Q: What does PET-OMat-S (machine-learned potential) give for Ag2CoCu4Rh [#129]?
A: The cell volume V (16 atoms) is 217.2 Å³.

Q: What does DFT (r2SCAN) give for Ga3Al2N3As2 [Cm]?
A: The cell volume V is 297.5 Å³ and the number of atoms in the cell is 20.

Q: What does rev-vdW-DF2 give for F2Ge [#19]?
A: The cell volume V (12 atoms) is 188.8 Å³ and the volume per atom is 15.73 Å³.

Q: What does DFT-PBE give for AlKS4Si [#82]?
A: The cell volume V (Z = 2) is 360.5 Å³.

Task: estimate the PET-MAD-S 1.6 (machine-learned potential) result for IrSn2 [#225].
Answer: cell volume V 258.8 Å³ and number of formula units Z 4

Task: estimate the BEEF-vdW result for Al3O7P [#160].
Answer: cell volume V (hexagonal axes, Z = 3) 344.8 Å³

Task: estimate the DFT (r2SCAN) result for BNiTa [#62].
Answer: cell volume V (Z = 4) 130.1 Å³ and volume per atom 10.84 Å³

Q: What does PET-OMat-S (machine-learned potential) give for Al5CoRu4 [#123]?
A: The cell volume V is 132.2 Å³, the number of atoms in the cell is 10 and the volume per atom is 13.22 Å³.

Task: estimate the r²SCAN+rVV10 result for Hf3Rb4Se14 [#15].
Answer: cell volume V 2546 Å³ and number of formula units Z 4

Q: What does PBE+D3(BJ) give for K3TeF [Pm-3m]?
A: The cell volume V is 143.4 Å³ and the number of formula units Z is 1.

Task: estimate the PET-MAD-S 1.6 (machine-learned potential) result for cristobalite-type AsBO4.
Answer: cell volume V 137.8 Å³ and number of formula units Z 2

Q: What does Stillinger-Weber (force field) give for HgS6Zn5 [#21]?
A: The cell volume V is 496.4 Å³ and the number of atoms in the cell is 24.

Task: estimate the B3LYP result for CaNO2Ta [#26].
Answer: cell volume V (20 atoms) 251.8 Å³

Q: What does r²SCAN+rVV10 give for HgI2O2Sr2 [#12]?
A: The cell volume V is 361.1 Å³ and the number of formula units Z is 2.

Q: What does LAK give for C15 Fe2Gd [#227]?
A: The cell volume V is 439.4 Å³ and the number of formula units Z is 8.

Task: estimate the EAM (force field) result for Fe2NiPdPt2 [#8].
Answer: cell volume V 154.1 Å³ and number of atoms in the cell 12